According to derived from HSE06, and from the study of doping limits (r2SCAN, against HSE06's band edges), BaSi7P10 (P1) has a width of the Fermi-level window between the doping limits of 1.92 eV.
At the derived from HSE06, and from the study of doping limits (r2SCAN+rVV10, against HSE06's band edges) level, ZnLaCsTe$_{3}$ (Cmcm) shows a width of the Fermi-level window between the doping limits of 1.85 eV.
According to derived from HSE06, and from the study of doping limits (r2SCAN+rVV10, against HSE06's band edges), Zn$_{2}$Si$_{2}$SbAs$_{3}$ (C2) has a width of the Fermi-level window between the doping limits of 1.23 eV.